Q: What does DFT-HSE06 give for Ba on La's site in amorphous La2O3 (remark: this method missed its lab check; a learned potential made the glass)?
A: The σ of the vertical level E − E$_V$ over sites, q = 0 → -1 is 0.39 eV.

Task: estimate the DFT-HSE06 result for $\mathrm{H_{O}}$ in amorphous aluminum-oxygen (40 at.% Al and 60 at.% O) (remark: this method missed its lab check; a learned potential made the glass; only 2 of 6 sites gave a value).
Answer: σ of the vertical level E − E$_V$ over sites, q = 0 → -1 0.35 eV

Task: estimate the DFT-HSE06 result for interstitial C in amorphous Sc2O3 (remark: this method missed its lab check; a learned potential made the glass).
Answer: σ of the vertical level E − E$_V$ over sites, q = +3 → +4 0.34 eV, σ of the vertical level E − E$_V$ over sites, q = +3 → +2 0.29 eV, σ of the vertical level E − E$_V$ over sites, q = +2 → +1 0.12 eV, σ of the vertical level E − E$_V$ over sites, q = +1 → +2 0.59 eV, σ of the vertical level E − E$_V$ over sites, q = +1 → 0 0.29 eV and σ of the vertical level E − E$_V$ over sites, q = 0 → +1 0.34 eV

Task: estimate the DFT-HSE06 result for $\mathrm{Se_{Zr}}$ in amorphous zirconium-oxygen (33.3 at.% Zr and 66.7 at.% O) (remark: this method missed its lab check; a learned potential made the glass).
Answer: σ of the vertical level E − E$_V$ over sites, q = +2 → +1 0.27 eV, σ of the vertical level E − E$_V$ over sites, q = +1 → +2 0.32 eV, σ of the vertical level E − E$_V$ over sites, q = +1 → 0 0.32 eV and σ of the vertical level E − E$_V$ over sites, q = -1 → 0 0.23 eV

Q: What does DFT-HSE06 give for $\mathrm{O_{i}}$ in amorphous tungsten-oxygen (25 at.% W and 75 at.% O) (remark: this method missed its lab check; a learned potential made the glass)?
A: The σ of the vertical level E − E$_V$ over sites, q = 0 → +1 is 0.25 eV and the σ of the vertical level E − E$_V$ over sites, q = -1 → -2 is 0.49 eV.

Q: What does DFT-HSE06 give for $\mathrm{Pd_{Ta}}$ in amorphous tantalum-oxygen (28.6 at.% Ta and 71.4 at.% O) (remark: this method missed its lab check; a learned potential made the glass; only 2 of 6 sites gave a value)?
A: The σ of the vertical level E − E$_V$ over sites, q = -3 → -4 is 0.14 eV.

Q: What does DFT-HSE06 give for $\mathrm{Va_{N}}$ in amorphous silicon-nitrogen-oxygen (40 at.% Si, 40 at.% N and 20 at.% O) (remark: this method missed its lab check in oxides; a learned potential made the glass)?
A: The σ of the vertical level E − E$_V$ over sites, q = +1 → 0 is 0.41 eV, the σ of the vertical level E − E$_V$ over sites, q = 0 → -1 is 0.53 eV and the σ of the vertical level E − E$_V$ over sites, q = -1 → 0 is 0.71 eV.

Task: estimate the DFT-HSE06 result for H on N's site in amorphous Si4O5N2 (remark: this method missed its lab check in oxides; a learned potential made the glass; HSE06 spreads holes too much in silica).
Answer: σ of the vertical level E − E$_V$ over sites, q = +2 → +1 0.92 eV and σ of the vertical level E − E$_V$ over sites, q = +1 → 0 0.64 eV

Q: What does DFT-HSE06 give for $\mathrm{Cu_{i}}$ in amorphous indium-oxygen (40 at.% In and 60 at.% O) (remark: this method missed its lab check; a learned potential made the glass; often inside a band)?
A: The σ of the vertical level E − E$_V$ over sites, q = +2 → +3 is 0.15 eV.

Q: What does DFT-HSE06 give for $\mathrm{Ti_{Hf}}$ in amorphous hafnium-silicon-oxygen (16.7 at.% Hf, 16.7 at.% Si and 66.7 at.% O) (remark: this method missed its lab check; a learned potential made the glass)?
A: The σ of the vertical level E − E$_V$ over sites, q = +1 → 0 is 0.35 eV, the σ of the vertical level E − E$_V$ over sites, q = 0 → -1 is 0.38 eV, the σ of the vertical level E − E$_V$ over sites, q = -1 → 0 is 0.31 eV and the σ of the vertical level E − E$_V$ over sites, q = -2 → -1 is 0.26 eV.

Q: What does DFT-HSE06 give for $\mathrm{Be_{Al}}$ in amorphous aluminum-hafnium-oxygen (25 at.% Al, 12.5 at.% Hf and 62.5 at.% O) (remark: this method missed its lab check; a learned potential made the glass)?
A: The σ of the vertical level E − E$_V$ over sites, q = 0 → -1 is 0.29 eV.

Task: estimate the DFT-HSE06 result for vanadium replacing Zr in amorphous zirconium-silicon-oxygen (16.7 at.% Zr, 16.7 at.% Si and 66.7 at.% O) (remark: this method missed its lab check; a learned potential made the glass; only 3 of 6 sites gave a value; often inside a band).
Answer: σ of the vertical level E − E$_V$ over sites, q = -1 → -2 0.20 eV

Q: What does DFT-HSE06 give for $\mathrm{Nb_{Y}}$ in amorphous yttrium-oxygen (40 at.% Y and 60 at.% O) (remark: this method missed its lab check; a learned potential made the glass; only 3 of 6 sites gave a value)?
A: The σ of the vertical level E − E$_V$ over sites, q = +1 → 0 is 0.28 eV.

Q: What does DFT-HSE06 give for $\mathrm{H_{O}}$ in amorphous lanthanum-silicon-oxygen (18.2 at.% La, 18.2 at.% Si and 63.6 at.% O) (remark: this method missed its lab check; a learned potential made the glass)?
A: The σ of the vertical level E − E$_V$ over sites, q = 0 → +1 is 0.63 eV, the σ of the vertical level E − E$_V$ over sites, q = 0 → -1 is 0.31 eV and the σ of the vertical level E − E$_V$ over sites, q = -1 → 0 is 0.21 eV.